Simulation summary

Formula, Space group, Theory, Volume [Å³/atom]
L12 HfAl3, -, r2SCAN, 17
cubic AuCuIn, F-43m, PET-OMat-S (machine-learned potential), 21